DFT results

With PET-OMat-S (machine-learned potential), we obtain for Ni3Cu5 (space group Cmmm) a volume of the unit cell of 181.3 Å³ and a number of atoms in the cell of 16.

With PET-MAD-S 1.6 (machine-learned potential), we obtain for L12 Rh3Ti a volume of the unit cell (Z = 1) of 56.02 Å³.

With r2SCAN, we obtain for NbLiCsF6 (space group P312) a volume of the unit cell (9 atoms) of 165.3 Å³ and a volume per atom of 18.37 Å³.

Calculations on ordered Ge0.1Si0.9 (space group Cm) with PBEsol yield a volume of the unit cell (20 atoms) of 407.6 Å³.

With HSE06, we obtain for CrSrO4 (space group Imma) a volume of the unit cell (Z = 4) of 371.8 Å³.

With r2SCAN, we obtain for Al2SmLa3 (space group P2_1/m) a volume of the unit cell (12 atoms) of 358.9 Å³.

Calculations on LiYBaSe3 (space group P2_1/m) with HSE06 yield a volume of the unit cell of 331.9 Å³ and a number of atoms in the cell of 12.

With LDA, we obtain for Zn2Sn2Se3Te (space group P4/mmm) a volume of the unit cell (8 atoms) of 183.5 Å³ and a volume per atom of 22.94 Å³.